| crystal | symmetry | functional | electric field gradient V_zz at Zn [×10²¹ V/m²] | η_Q(Zn) | absolute value of the nuclear quadrupole coupling constant of zinc [MHz] | highest nuclear quadrupole resonance frequency of zinc [MHz] |
|---|---|---|---|---|---|---|
| C₆H₁₄N₄O₆Zn | P1̄, #2 | r²SCAN+rVV10 | 3.98 | 1 | 11.7 | 3.11 |